Ag2SiSe3 (P21/c, #14)
functional: r2SCAN
magnetization M: 0.00 μB/atom

V4ZnAlN2 (P-6m2, #187)
functional: HSE06
V/N: 11.4 Å³ per atom

La2Au (Pnma, #62)
functional: r²SCAN+D4
second-highest principal plasma energy divided by the highest: 0.98
solar absorptance of a flat surface: 37 %

TaFe4Pd (F-43m)
functional: r²SCAN+rVV10
V/N: 12.9 Å³ per atom